DFT (r2SCAN) predicts that CuAl2-type Ta2Ni (on the lattice of Ta2Si) has a mean nearest-neighbour (NN) spacing of 2.603 Å and an avg. NN distance at the Ni site (10 neighbors) of 2.619 Å.
HSE06 with spin–orbit coupling predicts that the ZnTe/CdS0.5625Te0.4375 heterojunction grown on ZnTe(001) has a band offset CBM(CdS0.5625Te0.4375) − CBM(ZnTe) of -1.134 eV, a band offset VBM(ZnTe) − VBM(CdS0.5625Te0.4375) of 0.438 eV, a calculated bandgap of ZnTe of 1.989 eV and a calculated bandgap of CdS0.5625Te0.4375 of 1.293 eV.
DFT (r2SCAN) gives paraelectric barium monoaluminate an electric field gradient Vzz at Ba of -12.9 ×10²¹ V/m², an EFG asymmetry (Ba) of 0.00, a magnitude of CQ(Ba) of 73.6 MHz, a highest Ba NQR frequency of 36.8 MHz, an electric field gradient Vzz at Al of 0.69 ×10²¹ V/m² and an EFG asymmetry (Al) of 0.00.
r²SCAN+rVV10 predicts that Li4ZnGa2SnO8(100) (space group No. 96) has a surface energy σ of 1.1 J/m^2.
DFT (PBEsol) gives In4PBi2Sb (space group P-4m2) a VRH shear modulus G of 16.74 GPa, an aggregate Young's modulus Y (VRH) of 44.44 GPa, an elastic tensor component C11 of 67.43 GPa, an elastic tensor component C12 of 27.05 GPa, an elastic tensor component C13 of 34.52 GPa and an elastic tensor component C33 of 58.48 GPa.
hybrid DFT (HSE06) gives Dy2Pt2BiSb (space group No. 115) a magnetic moment per atom of 1.6 Bohr magnetons per atom.
r²SCAN+rVV10 gives CaRu2As2 (space group No. 139) a volume of 18 A^3/atom.
r²SCAN+rVV10 gives Y3As2 (space group No. 164) an exfoliation energy per unit area of 113.1 meV/Å^2, an E_exf per atom of 323 meV per atom, a monolayer density of states at the Fermi level of 0.40 per eV per atom, a monolayer work function of 3.40 eV and a net magnetic moment of the monolayer of 2.08 μB per formula unit.
SevenNet-0 (machine-learned potential) gives BeCd3Te4 (space group No. 115) an E_form of -0.4 eV/atom.
r²SCAN+rVV10 predicts that HgAu2Se2 (space group C2/m) has a volume of 26 A^3/atom.
DFT (r2SCAN) predicts that ScTi2Ir3 (space group No. 123) has an intraband plasma frequency of 3.87 eV, a square root of the mean-square Fermi velocity of 3.59 ×10⁵ m/s, an interconnect figure of merit ρλ of 13.6 ×10⁻¹⁶ Ω m², a minimum plasma frequency of 3.46 eV, an ωp,max of 4.59 eV and a ρλ product along the best axis of 9.56 ×10⁻¹⁶ Ω m².
DFT (r2SCAN) gives BaAg3Ga (space group Fmm2) an ε2^inter(0.5 eV) of 65, an ε2^inter(0.75 eV) of 46, an ε2^inter(1 eV) of 41, an ε2^inter(1.25 eV) of 30, an ε2^inter(1.5 eV) of 26 and an ε2^inter(2 eV) of 15.
r²SCAN+rVV10 predicts that silicon ditelluride (SiTe2) (space group No. 72) has a calculated volume deformation potential of the minimum direct band gap of 2.39 eV and a modulus of hydrostatic compression of 11.9 GPa.
In experiments on LiBr (Fm-3m), a = 5.49 Å (NaCl structure, x-ray diffraction). DFT (r2SCAN) gives NaCl-type lithium bromide a lattice constant a of 5.481 Å.
hybrid DFT (HSE06) predicts that Ta2Li (space group No. 11) (at 15 GPa) has a volume of 15 A^3/atom.
DFT (r2SCAN) gives LaYPd2As2 (space group No. 164) a reflectivity (450 nm) of 39 %, a reflectivity (550 nm) of 49 %, a reflectivity (633 nm) of 52 % and a reflectivity (650 nm) of 53 %.
DFT (r2SCAN) gives RbMnO2 (space group No. 2) a magnetic moment per atom of 0.0 Bohr magnetons per atom.
r²SCAN+D3(BJ) gives ScSb3Se4Te2 (space group No. 8) a mean spacing of neighbouring layers of 9.804 Å.
DFT (r2SCAN) predicts that Sc6BiAs2Se3 (space group No. 12) has a calculated E_gap of 0.0 eV.
DFT (r2SCAN) predicts that HfPd (space group No. 63) has an elastic constant C11 of 184 GPa, an elastic constant C12 of 110 GPa, an elastic constant C13 of 144 GPa, an elastic constant C22 of 254 GPa, an elastic constant C23 of 142 GPa and an elastic constant C33 of 236 GPa.
r²SCAN+rVV10 predicts that PrYNBr3 (space group C2/m) (remark: 4f levels left out) has an energy above the ground-state hull of 31 meV per atom and a density of 4.94 g/cm³.
r²SCAN+rVV10 gives ordered Cd0.5Zn0.5Sb (space group No. 14) (temperature: 300) a c-axis phonon thermal conductivity κph at T = 300 K (Boltzmann transport equation, r²SCAN meta-GGA) of 1.24 W/m-K.
r²SCAN with HSE06 band edges predicts that Se on P's site in Cd2GeP4 (space group Pnma) (site 4c at 0.1 0.25 0.96) has a (+1/0) level relative to the valence band maximum of 1.24 eV and a (+1/0) level's depth below the conduction band minimum of 0.02 eV.
DFT (r2SCAN) predicts that Ti4RhC2S (space group P-6m2) has an electric field gradient Vzz at Rh of 15.6 ×10²¹ V/m², an EFG asymmetry (Rh) of 0.00, an electric field gradient Vzz at C of 0.30 ×10²¹ V/m², an EFG asymmetry (C) of 0.00, an electric field gradient Vzz at S of 2.90 ×10²¹ V/m² and an EFG asymmetry (S) of 0.00.
DFT (r2SCAN) predicts that Mn6Si2B (space group P-62m) has an electric field gradient Vzz at Si of 3.25 ×10²¹ V/m², an EFG asymmetry (Si) of 0.00, an electric field gradient Vzz at B of -0.53 ×10²¹ V/m², an EFG asymmetry (B) of 0.00, a magnitude of CQ(B) of 0.515 MHz and a highest B NQR frequency of 0.258 MHz.
hybrid DFT (HSE06) predicts that Tl2SnZn2Te4 (space group No. 12) (remark: without LO-TO splitting) has a highest optical phonon frequency at Γ of 179 cm⁻¹.
DFT (r2SCAN) gives KMnHfS3 (space group Cmcm) an average K Bader charge of 0.84 e, an average Mn Bader charge of 0.98 e, an average Hf Bader charge of 2.05 e and an average S Bader charge of -1.29 e.
DFT (r2SCAN) gives Ac2TeSF2 (space group No. 164) a volume of 24 A^3/atom.
DFT (r2SCAN) gives FeCo4Ni7 (space group P-1) a density of 9.09 g/cm³, an energy relative to competing phases of 31 meV per atom, an energy of cohesion of 4.71 eV/atom and an electronic DOS g(EF) of 0.79 per eV per atom.
r²SCAN+rVV10 with HSE06 band edges gives a zinc vacancy in ordered Mg0.5Zn0.5Te (space group No. 122) (in the growth that favours it most) (remark: further charges may be stable) a formation energy at the VBM for charge state -1 of 2.50 eV and a formation energy at the VBM for charge state -2 of 3.64 eV.
a dielectric-dependent hybrid with spin–orbit coupling predicts that La0.5Bi0.5ScO3/K0.5Na0.5NbO3 on La0.5Y0.5Al0.25Lu0.75O3(001) has a band offset VBM(La0.5Bi0.5ScO3) − VBM(K0.5Na0.5NbO3) of 0.709 eV, a calculated bandgap of La0.5Bi0.5ScO3 of 3.837 eV and a calculated bandgap of K0.5Na0.5NbO3 of 2.883 eV.
DFT (r2SCAN) predicts that NiCuAu2 (space group No. 65) has an average QTAIM atomic volume of Ni of 10.9 Å^3, an average QTAIM atomic volume of Cu of 10.6 Å^3 and an average QTAIM atomic volume of Au of 17.6 Å^3.